Simulation summary

1. rhombohedral rubidium chromium fluoride RbCrF₆ (R3̄, rhombohedral): HSE06 computed least direct gap 2.85 eV
2. rhombohedral B2 Hf1 Mg1 O6 (R3̄, rhombohedral): HSE06 computed least direct gap 6.95 eV, computed band gap with spin-orbit coupling 6.77 eV
3. monoclinic Cs₂Fe(SO₄)₂·6H₂O (P2₁/c, monoclinic): HSE06 computed least direct gap 4.31 eV
4. orthorhombic potassium indium iodide K₂InI₃ (Immm, orthorhombic): HSE06 computed least direct gap 3.28 eV, computed band gap with spin-orbit coupling 3.14 eV, computed least direct gap with spin-orbit coupling 3.18 eV